At the r2SCAN with HSE06 band edges level, the Pd$_\text{Te}$ defect in trigonal BaPdTeO$_6$ in P312, trigonal shows a number of singly occupied orbitals in the +1 charge state of 1, a number of singly occupied orbitals in the 0 charge state of 2, a number of singly occupied orbitals in the -1 charge state of 1 and a number of singly occupied orbitals in the -2 charge state of 0.00.

At the r2SCAN with HSE06 band edges level, vanadium on the zirconium site in orthorhombic Ag$_2$Zr(SeO$_3$)$_2$F$_2$ in Cmce, orthorhombic shows a number of singly occupied orbitals in the +1 charge state of 0.00, a number of singly occupied orbitals in the 0 charge state of 1 and a number of singly occupied orbitals in the -1 charge state of 2.

According to r2SCAN with HSE06 band edges, interstitial Sc in SrSc2S4 in Pnma (remark: further charges may be stable) has a number of singly occupied orbitals in the +3 charge state of 0.00, a number of singly occupied orbitals in the +2 charge state of 1 and a number of singly occupied orbitals in the +1 charge state of 2.

At the r2SCAN with HSE06 band edges level, the V$_\text{Zn}$ defect in defect chalcopyrite ZnAl$_2$Se$_4$ shows a number of singly occupied orbitals in the -1 charge state of 1 and a number of singly occupied orbitals in the -2 charge state of 0.00.

According to r2SCAN with HSE06 band edges, interstitial O in rhombohedral BaTiO3 in R3m (remark: further charges may be stable) has a number of singly occupied orbitals in the +1 charge state of 1, a number of singly occupied orbitals in the 0 charge state of 0.00 and a number of singly occupied orbitals in the -2 charge state of 0.00.

According to r2SCAN with HSE06 band edges, the Y$_\text{Ca}$ defect in rhombohedral CaY$_2$ZrO$_6$ in R3, rhombohedral has a number of singly occupied orbitals in the +1 charge state of 0.00, a number of singly occupied orbitals in the 0 charge state of 1 and a number of singly occupied orbitals in the -2 charge state of 1.

According to r2SCAN with HSE06 band edges, the O$_\text{i}$ defect in PrInO$_3$ perovskite has a number of singly occupied orbitals in the +1 charge state of 1, a number of singly occupied orbitals in the 0 charge state of 0.00 and a number of singly occupied orbitals in the -2 charge state of 0.00.

According to r2SCAN with HSE06 band edges, the Cr$_\text{Zn}$ defect in monoclinic AgZnGaS$_3$ in Cm, monoclinic has a number of singly occupied orbitals in the +1 charge state of 3, a number of singly occupied orbitals in the 0 charge state of 4 and a number of singly occupied orbitals in the -1 charge state of 5.

According to r2SCAN with HSE06 band edges, the Co$_\text{Cd}$ defect in chalcopyrite CdSiAs$_2$ in I-42d, tetragonal has a number of singly occupied orbitals in the 0 charge state of 3 and a number of singly occupied orbitals in the -1 charge state of 2.

At the r2SCAN with HSE06 band edges level, the S$_\text{O}$ defect in triclinic Cu$_2$WO$_4$ in P-1, triclinic (on the 2i (0.13, 0.66, 0.6) site) shows a number of singly occupied orbitals in the +1 charge state of 1 and a number of singly occupied orbitals in the 0 charge state of 0.00.

According to r2SCAN with HSE06 band edges, the V$_\text{Li}$ defect in tetragonal Li$_2$CN$_2$ in I4/mmm, tetragonal (remark: further charges may be stable) has a number of singly occupied orbitals in the 0 charge state of 1 and a number of singly occupied orbitals in the -1 charge state of 0.00.

According to r2SCAN+rVV10 with HSE06 band edges, the Ta$_\text{Ge}$ defect in triclinic Ge$_4$Se$_3$S in P-1, triclinic (on the 2i (0.24, 0.62, 0.62) site) has a number of singly occupied orbitals in the +3 charge state of 0.00, a number of singly occupied orbitals in the +2 charge state of 1, a number of singly occupied orbitals in the +1 charge state of 2 and a number of singly occupied orbitals in the -2 charge state of 1.

According to r2SCAN with HSE06 band edges, the W$_\text{Ta}$ defect in orthorhombic AgTaS$_3$ in Cmcm, orthorhombic has a number of singly occupied orbitals in the +1 charge state of 0.00 and a number of singly occupied orbitals in the 0 charge state of 1.